orthorhombic AgGaI₄ [Cmcm, No. 63] by r²SCAN -> net moment 0.00 μB/formula unit